{"compound": "PdGeS", "space_group": "Pca21", "system": "holes", "method": "r²SCAN + SOC", "remark": "The undoped crystal's own electrons and holes change the coefficient by 10 μV/K or more up to 10¹⁸ per cm³ at 300 K, up to 10¹⁹ at 600 K and up to 10²⁰ at 900 K, and the second set's often at heavier doping and lower temperature too. Those values, of which some even have their sign reversed, hang on the gap, and on giving electrons and holes the same relaxation time. r2SCAN usually makes a gap too narrow. HSE06 gives these bands a gap of 0.46 eV", "maximum S²σ/τ at room temperature [×10¹⁰ W/(m K² s)]": 18, "maximum S²σ/τ at 600 K [×10¹⁰ W/(m K² s)]": 46, "maximum S²σ/τ at 900 K [×10¹⁰ W/(m K² s)]": 71}
{"compound": "Ba8LaYC10", "space_group": "P4", "method": "MACE-MPA-0 (machine-learned potential)", "remark": "doubtful: it relaxed to a cell whose proportions differ from the given one's by over 8%", "volume per atom [A^3/atom]": 25}
{"compound": "CuPtZn2", "space_group": "I4/mmm, No. 139", "method": "r²SCAN", "bulk modulus B [GPa]": 164}
{"compound": "Ga6Mg", "space_group": "P4/mmm, No. 123", "method": "r²SCAN", "remark": "metallic, and in good metals electrons carry most of the heat", "Pugh's ratio B/G": 3.89, "speed of sound (longitudinal) [km/s]": 3.71, "vt [km/s]": 1.62, "average speed of sound [km/s]": 1.83, "Debye temperature TD [K]": 206, "theoretical minimum κL [W/(m K)]": 0.55}